formula  space group  functional  Drude plasma frequency [eV]  root-mean-square Fermi velocity [×10⁵ m/s]  interconnect figure of merit ρλ [×10⁻¹⁶ Ω m²]  ħω_p,min [eV]  maximum plasma energy ħω_p [eV]  product of resistivity and electron mean free path along the most favourable axis [×10⁻¹⁶ Ω m²]
Pt8Zn  I4/mmm  r2SCAN meta-GGA  6.32  4.98  6.78  6.18  6.60  6.35